{"formula": "ordered Hf0.5Zr0.5O2", "sg": "Pc, No. 7", "case": "F_O-Si_Hf associate, alloy with ordered site occupancy", "xc": "PBE0", "remark": "some electrons of Si_Hf(-2) may be the host's own", "binding energy of the complex for F_O⁺ + Si_Hf²⁻ ⇌ (F_O–Si_Hf)⁻ (positive means attraction) [eV]": 0.65}
{"formula": "hafnon (HfSiO4)", "case": "F_O-H_i associate", "xc": "PBE0", "binding energy of the complex for F_O⁺ + H_i⁺ ⇌ (F_O–H_i)²⁺ (positive means attraction) [eV]": -0.27, "binding energy of the complex for F_O⁺ + H_i⁻ ⇌ (F_O–H_i)⁰ (positive means attraction) [eV]": 1.37}